Simulation summary

Crystal, Symmetry, System, Method, Remark, Result, measured
Mg6In12Ga, R-3, -, r²SCAN, -, ΔHf -0.04 eV atom⁻¹, -
NaInPb, P4/nmm, -, r²SCAN, -, ΔHf -0.21 eV atom⁻¹, -
BaMgZnGa2, I-4m2, -, r²SCAN, -, elastic constant C11 91.2 GPa; elastic constant C12 19.2 GPa; elastic constant C13 30.2 GPa; elastic constant C33 77.7 GPa; elastic constant C44 40.4 GPa; elastic constant C66 29.2 GPa, -
SnPb3C2Ge2, Pmm2, +1.6% biaxial strain in the (001) plane, rMS-RPBEl, -, electronic DOS in a window of about ±0.2 eV centered on the Fermi energy 0.280 states/eV per atom, -
Sr2AgGa2, Amm2, -, r²SCAN, -, ε1 at 633 nm -6.1; imaginary part of the dielectric constant at a wavelength of 633 nm 8.9, -
Rb2LiLuBr6, Fm-3m, -, r2SCAN+rVV10, -, nearest-neighbour bond length d(Li–Br) 2.67 Å; nearest-neighbour bond length d(Lu–Br) 2.71 Å; nearest-neighbour bond length d(Rb–Br) 3.81 Å, -
TeBr3, Cm, at 2 GPa, HSE06+D3, without LO-TO splitting, ω_max(Γ) 241 cm^-1, -
Ba2Ca2As2O, I4/mmm, -, r2SCAN+rVV10, -, electron effective mass 0.26 mₑ, -
Cs2(HTe)(SeH), Pm, -, r2SCAN+rVV10, -, Te 5p PDOS per atom integrated over occupied states 4.8; occupied Te 5p band centre relative to the VBM -1.08 eV; Se 4p PDOS per atom integrated over occupied states 4.9; occupied Se 4p band centre relative to the VBM -1.16 eV, -
interface of GaSb0.0625As0.9375 with AlP0.4375As0.5625 grown on GaAs(001), -, -, HSE06+SOC, -, barrier height for electrons going from GaSb0.0625As0.9375 to AlP0.4375As0.5625 -0.066 eV; barrier height for holes going from GaSb0.0625As0.9375 to AlP0.4375As0.5625 0.846 eV; calculated energy gap of GaSb0.0625As0.9375 1.133 eV; calculated energy gap of AlP0.4375As0.5625 1.914 eV, -
Rb2AuI, R3m, -, GGA-PBEsol, -, calculated energy gap 2.87 eV, -
NdCuOTe, P4/nmm, holes in the valence band, r2SCAN+SOC, -, maximum power factor per unit relaxation time (PF/τ) at 300 K 4.9 ×10¹⁰ W/(m K² s); maximum power factor per unit relaxation time (PF/τ) at 600 K 17 ×10¹⁰ W/(m K² s); maximum power factor per unit relaxation time (PF/τ) at 900 K 32 ×10¹⁰ W/(m K² s), -
CdSiP2, I-42d, -, r²SCAN, -, calculated minimum direct energy gap 1.61 eV, "smallest direct gap 2.75 eV (chalcopyrite, 300 K, electroreflectance)"
Ni(100) on top of NiCl2(0001), -, -, r2SCAN+rVV10 with HSE06 band edges, this method failed a lab check: a barrier's change between two metals on one substrate, barrier height ΦBn 1.19 eV; barrier height ΦBp 3.04 eV, -
Rh(001) on B-ended NbB2(0001) (aluminium diboride structure), -, -, r2SCAN+rVV10, this method failed its lab check, W_sep 5.22 J m⁻²; adhesion work (no more than twice the surface energy of the metal) 5.22 J m⁻²; angle of contact 46 °, -
Cu2ZnSiTe2S2, Fmm2, -, r²SCAN, -, "B/G ratio 2.17; speed of longitudinal sound waves 4.60 km/s; vt 2.45 km/s; average acoustic velocity 2.74 km/s; T_Debye 291 K; κL,min 0.67 W/m-K", -